According to r2SCAN, Pt2Mg5La (Immm) has a mean Bader basin volume (La) of 24.8 Å³, a mean Bader basin volume (Mg) of 10.1 Å³ and a mean Bader basin volume (Pt) of 49.4 Å³.
At the r2SCAN level, Sn2AuPtSr (P4/nmm) shows a mean Bader basin volume (Sr) of 19.7 Å³, a mean Bader basin volume (Pt) of 28.6 Å³, a mean Bader basin volume (Au) of 26.7 Å³ and a mean Bader basin volume (Sn) of 22.5 Å³.
According to r2SCAN, VAsP (C2/m) has a mean Bader basin volume (V) of 9.3 Å³, a mean Bader basin volume (As) of 18.2 Å³ and a mean Bader basin volume (P) of 16.6 Å³.
At the r2SCAN+U level, Ac3CoO6 (Cmc21) shows a mean Bader basin volume (Co) of 10.9 Å³, a mean Bader basin volume (Ac) of 22.2 Å³ and a mean Bader basin volume (O) of 16.1 Å³.
At the r2SCAN level, Al5Pd4Y2 (Fmmm) shows a mean Bader basin volume (Y) of 16.2 Å³, a mean Bader basin volume (Pd) of 27.7 Å³ and a mean Bader basin volume (Al) of 11.5 Å³.
At the r2SCAN level, MgCoRuP2 (I-4m2) shows a mean Bader basin volume (Mg) of 5.9 Å³, a mean Bader basin volume (Co) of 12.3 Å³, a mean Bader basin volume (Ru) of 17.3 Å³ and a mean Bader basin volume (P) of 16.6 Å³.
According to r2SCAN, hexagonal La2O2S (P-3m1) has a mean Bader basin volume (La) of 19.6 Å³, a mean Bader basin volume (O) of 15.4 Å³ and a mean Bader basin volume (S) of 29.3 Å³.
According to r2SCAN+U, FeCo3La4O12 (P-1) has a mean Bader basin volume (La) of 17.1 Å³, a mean Bader basin volume (Co) of 7.1 Å³, a mean Bader basin volume (Fe) of 7.0 Å³ and a mean Bader basin volume (O) of 11.2 Å³.
At the r2SCAN level, Sn5SrBa4O15 (R-3m) shows a mean Bader basin volume (Ba) of 21.5 Å³, a mean Bader basin volume (Sr) of 17.0 Å³, a mean Bader basin volume (Sn) of 9.4 Å³ and a mean Bader basin volume (O) of 13.2 Å³.
According to r2SCAN+U, V2Cr3Mn3O16 (P1) has a mean Bader basin volume (Mn) of 6.9 Å³, a mean Bader basin volume (Cr) of 7.4 Å³, a mean Bader basin volume (V) of 6.4 Å³ and a mean Bader basin volume (O) of 12.2 Å³.
According to r2SCAN, AgCu3Ca3 (C2/m) has a mean Bader basin volume (Ca) of 15.8 Å³, a mean Bader basin volume (Cu) of 27.6 Å³ and a mean Bader basin volume (Ag) of 26.7 Å³.
According to r2SCAN, Zr2V3Mo (R-3m) has a mean Bader basin volume (Zr) of 16.0 Å³, a mean Bader basin volume (V) of 15.6 Å³ and a mean Bader basin volume (Mo) of 23.1 Å³.
At the r2SCAN level, Rh7Sc3As4 (C2/m) shows a mean Bader basin volume (Sc) of 10.8 Å³, a mean Bader basin volume (Rh) of 17.3 Å³ and a mean Bader basin volume (As) of 16.8 Å³.
According to r2SCAN+rVV10, ZnLaNaTe3 (Cmcm) has a mean Bader basin volume (Na) of 11.2 Å³, a mean Bader basin volume (La) of 23.1 Å³, a mean Bader basin volume (Zn) of 16.9 Å³ and a mean Bader basin volume (Te) of 47.3 Å³.
At the r2SCAN level, InAgBa2 (P21/m) shows a mean Bader basin volume (Ba) of 35.1 Å³, a mean Bader basin volume (Ag) of 39.0 Å³ and a mean Bader basin volume (In) of 47.0 Å³.
At the r2SCAN level, ZrV6Sn4 (R-3m) shows a mean Bader basin volume (Zr) of 16.2 Å³, a mean Bader basin volume (V) of 12.9 Å³ and a mean Bader basin volume (Sn) of 24.4 Å³.